First-principles data

At the r2SCAN+rVV10 level, Rb2AgHgCl6 in P21/c shows a unit cell volume of 560.4 Å³, a number of atoms in the cell of 20 and a volume per atom of 28.02 Å³. According to DFT (PBE), intermetallic MnFePdNi₅ in Amm2 has a unit cell volume of 190.4 Å³ and a number of atoms in the cell of 16.